{"formula": "FeHfSbO6", "sg": "P42nm", "case": "at 300 K", "xc": "r2SCAN+U", "median mean free path of heat carriers [nm]": 79, "median group speed of heat-conducting phonon modes [km/s]": 3.2, "τ_median of heat-conducting phonons [ps]": 21}
{"formula": "Ag2ZnSiTe4", "sg": "No. 121", "case": "temperature: 300 K", "xc": "r2SCAN+rVV10", "median mean free path of heat carriers [nm]": 13, "median group speed of heat-conducting phonon modes [km/s]": 1.6, "τ_median of heat-conducting phonons [ps]": 10}
{"formula": "Sb2S3", "sg": "No. 12", "case": "temperature: 300 K", "xc": "r2SCAN+rVV10", "median mean free path of heat carriers [nm]": 17, "median group speed of heat-conducting phonon modes [km/s]": 1.9, "τ_median of heat-conducting phonons [ps]": 7.3}
{"formula": "Y3ScS6", "sg": "No. 148", "case": "temperature: 600 K", "xc": "r2SCAN", "median mean free path of heat carriers [nm]": 43, "median group speed of heat-conducting phonon modes [km/s]": 2.7, "τ_median of heat-conducting phonons [ps]": 12}
{"formula": "CaO", "case": "temperature: 600 K", "xc": "r2SCAN", "median mean free path of heat carriers [nm]": 13, "median group speed of heat-conducting phonon modes [km/s]": 4.6, "τ_median of heat-conducting phonons [ps]": 2.8}
{"formula": "Zr2Pd2InBi", "sg": "No. 122", "case": "temperature: 600 K", "xc": "r2SCAN", "median mean free path of heat carriers [nm]": 50, "median group speed of heat-conducting phonon modes [km/s]": 2.3, "τ_median of heat-conducting phonons [ps]": 16}
{"formula": "BiO2", "sg": "No. 15", "case": "temperature: 300 K", "xc": "r2SCAN", "median mean free path of heat carriers [nm]": 20, "median group speed of heat-conducting phonon modes [km/s]": 2.0, "τ_median of heat-conducting phonons [ps]": 11}
{"formula": "CaMn2Bi2", "sg": "No. 164", "case": "temperature: 300 K", "xc": "r2SCAN+rVV10", "median mean free path of heat carriers [nm]": 33, "median group speed of heat-conducting phonon modes [km/s]": 1.4, "τ_median of heat-conducting phonons [ps]": 23}
{"formula": "GaCr(BO3)2", "sg": "No. 148", "case": "temperature: 600 K", "xc": "r2SCAN+U", "median mean free path of heat carriers [nm]": 28, "median group speed of heat-conducting phonon modes [km/s]": 4.8, "τ_median of heat-conducting phonons [ps]": 5.3}
{"formula": "inverse spinel Zn2SnO4", "sg": "No. 74", "case": "temperature: 600 K", "xc": "r2SCAN", "median mean free path of heat carriers [nm]": 56, "median group speed of heat-conducting phonon modes [km/s]": 3.3, "τ_median of heat-conducting phonons [ps]": 13}
{"formula": "MnGe2O6", "sg": "No. 136", "case": "temperature: 600 K", "xc": "r2SCAN+U", "median mean free path of heat carriers [nm]": 31, "median group speed of heat-conducting phonon modes [km/s]": 4.6, "τ_median of heat-conducting phonons [ps]": 5.7}
{"formula": "Zn2SnSiAs4", "sg": "No. 82", "case": "temperature: 300 K", "xc": "r2SCAN", "median mean free path of heat carriers [nm]": 210, "median group speed of heat-conducting phonon modes [km/s]": 2.4, "τ_median of heat-conducting phonons [ps]": 73}
{"formula": "Mn2CoGa", "sg": "No. 44", "case": "temperature: 600 K", "xc": "r2SCAN", "median mean free path of heat carriers [nm]": 7.4, "median group speed of heat-conducting phonon modes [km/s]": 2.7, "τ_median of heat-conducting phonons [ps]": 2.6}
{"formula": "KCr3S5", "sg": "C2/m", "case": "at 300 K", "xc": "r2SCAN", "median mean free path of heat carriers [nm]": 23, "median group speed of heat-conducting phonon modes [km/s]": 2.7, "τ_median of heat-conducting phonons [ps]": 8.9}
{"formula": "CrTeSe4", "sg": "No. 10", "case": "temperature: 600 K", "xc": "r2SCAN+rVV10", "median mean free path of heat carriers [nm]": 23, "median group speed of heat-conducting phonon modes [km/s]": 2.2, "τ_median of heat-conducting phonons [ps]": 9.9}
{"formula": "CdZnSn2Sb4", "sg": "No. 82", "case": "temperature: 300 K", "xc": "r2SCAN+rVV10", "median mean free path of heat carriers [nm]": 190, "median group speed of heat-conducting phonon modes [km/s]": 1.8, "τ_median of heat-conducting phonons [ps]": 98}